First-principles data

Y2Pt2Pb (P4/mbm) / r2SCAN / cell volume V (10 atoms) 224.8 Å³ / volume per atom 22.48 Å³
NbCuAl (P4/nmm) / MACE-MPA-0 (machine-learned potential) / cell volume V (6 atoms) 93.13 Å³
SiN2 (Pa-3) / r2SCAN / cell volume V (Z = 4) 87.53 Å³
Hf8Rh2AgAu (I4/mmm) / MACE-MPA-0 (machine-learned potential) / cell volume V (24 atoms) 470.0 Å³